First-principles data

DFT-PBEsol run on AuGa₈ in I4/mmm, #139 finished: unit-cell volume (Z = 2) = 313.4 Å³
SevenNet-0 (machine-learned potential) run on Mg₂TiGeO₆ in R3, #146 finished: cell volume (hexagonal axes) = 310.1 Å³, number of atoms in the cell = 30
r²SCAN+U run on SrCu₃Sn₄O₁₂ in Im-3, #204 finished: conventional cell volume (40 atoms) = 456.0 Å³, volume per atom = 11.40 Å³
DFT-r2SCAN run on Ta₄InGa in C2/m, #12 finished: cell volume = 216.7 Å³, number of formula units Z = 2, volume per atom = 18.06 Å³
DFT-PBEsol run on Y₂B₂O₄SeS in Cm, #8 finished: unit cell volume = 372.3 Å³, number of atoms in the cell = 20, volume per atom = 18.62 Å³
PET-OMat-S (machine-learned potential) run on Y2Sc2Sb3Te in Cmmm finished: unit cell volume (16 atoms) = 445.6 Å³
SevenNet-l3i5 (machine-learned potential) run on alpha-CsPbBr₃ finished: volume of the unit cell = 217.3 Å³, number of atoms in the cell = 5, volume per atom = 43.45 Å³
r²SCAN+rVV10 run on In₂Sc₂Ni in Fmmm, #69 (remark: doubtful: the k-mesh, or the interpolation on it, may be too coarse) finished: volume of the conventional unit cell (20 atoms) = 400.2 Å³, volume per atom = 20.01 Å³
GFN1-xTB (tight binding) run on In₃Al₃P₄As₂ in P3m1, #156 finished: volume of the unit cell = 284.7 Å³, number of atoms in the cell = 12
DFT-HSE06 run on YN₂ in C2/c, #15 finished: unit cell volume (12 atoms) = 149.3 Å³
PET-OMat-S (machine-learned potential) run on In₅PAs₄ in I-4m2, #119 finished: volume of the unit cell = 580.1 Å³, number of formula units Z = 2
DFT-r2SCAN run on InTiF₅ in Imm2, #44 finished: volume of the unit cell (14 atoms) = 267.9 Å³
DFT-PBE run on Li₃Mg₂ in C2/m, #12 finished: volume of the unit cell (10 atoms) = 207.1 Å³
r²SCAN+SOC run on In₃GaN₂Sb₂ in C2/m, #12 finished: conventional cell volume = 324.0 Å³, number of atoms in the cell = 16
DFT-r2SCAN run on Zn2SSe in I41/amd finished: unit cell volume = 280.6 Å³, number of formula units Z = 4
DFT-r2SCAN run on Sr2ZnWO6 in I4/m finished: cell volume = 249.6 Å³, number of formula units Z = 2
GFN1-xTB (tight binding) run on hcp Ag in P63/mmc finished: volume of the unit cell (2 atoms) = 37.83 Å³
DFT-PBEsol run on Cd4HgSe5 in I-4 finished: unit cell volume = 565.3 Å³, number of formula units Z = 2
MACE-MPA-0 (machine-learned potential) run on Ca₂AlGaTa₂O₁₀ in C2, #5 finished: unit cell volume (32 atoms) = 425.4 Å³, volume per atom = 13.29 Å³
DFT-PBEsol run on MgCdZn₂Se₄ in Pm, #6 finished: volume of the unit cell = 197.7 Å³, number of formula units Z = 1
DFT-r2SCAN run on TlBa2ReO6 in P21/c finished: cell volume = 663.2 Å³, number of atoms in the cell = 40
r²SCAN+rVV10 run on Be3SiPS2Cl3 in I212121 finished: conventional cell volume (Z = 4) = 733.2 Å³, volume per atom = 18.33 Å³
DFT-r2SCAN run on Sc₃Hf₂NbN₆ in C2/m, #12 finished: volume of the conventional unit cell = 270.7 Å³, number of atoms in the cell = 24, volume per atom = 11.28 Å³
MACE-MPA-0 (machine-learned potential) run on Y₆AlGaN₂ in Fm-3m, #225 finished: cell volume V = 868.6 Å³, number of atoms in the cell = 40